Simulation summary

LiBGeO<sub>4</sub> in I-4, no. 82, -0.8% isotropic strain within the (001) plane; GGA-PBEsol; frequency of the lowest Γ-point optical mode (negative values denote imaginary frequencies): 231.3 1/cm; average κ<sub>L</sub> at room temperature: 21.05 W/(m·K); κ<sub>L</sub> (⊥ c, 300 K): 20.79 W/(m·K); phonon thermal conductivity along the c-axis at room temperature: 21.59 W/(m·K); average lattice thermal conductivity of the isotopically pure crystal at room temperature: 21.92 W/(m·K)